Simulation summary

* rhombohedral cesium potassium copper phosphide (CsK2Cu3P2) in R-3m: r2SCAN+rVV10 energy above the ground-state hull 0.0 meV atom⁻¹, crystal binding energy relative to isolated atoms 3.18 eV per atom, mass density 4.02 g/cm3
* triclinic Cr3(P2O7)2 in P-1: r2SCAN+U energy above the ground-state hull 95 meV atom⁻¹, mass density 3.42 g/cm3
* orthorhombic Sb2Te2S in Pnma: r2SCAN+rVV10 energy above the ground-state hull 69 meV atom⁻¹, crystal binding energy relative to isolated atoms 2.86 eV per atom, mass density 5.54 g/cm3, formation energy E_f calculated with spin–orbit coupling (SOC) -0.117 eV per atom
* monoclinic cesium barium rhodium oxide (CsBaRhO3) in C2/m: DFT-r2SCAN energy above the ground-state hull 23 meV atom⁻¹, crystal binding energy relative to isolated atoms 4.51 eV per atom, mass density 5.91 g/cm3
* K3Cu3Nb2Se8 in C2/c: r2SCAN+rVV10 energy above the ground-state hull 0.0 meV atom⁻¹, crystal binding energy relative to isolated atoms 4.11 eV per atom, mass density 4.36 g/cm3
* CsHgGeSe3 in C2/m: r2SCAN+rVV10 energy above the ground-state hull 39 meV atom⁻¹, crystal binding energy relative to isolated atoms 2.93 eV per atom, mass density 5.56 g/cm3, formation energy E_f calculated with spin–orbit coupling (SOC) -0.651 eV per atom
* triclinic potassium chromium hydride (KCrH4) in P-1: DFT-r2SCAN energy above the ground-state hull 9 meV atom⁻¹, crystal binding energy relative to isolated atoms 2.46 eV per atom, mass density 2.03 g/cm3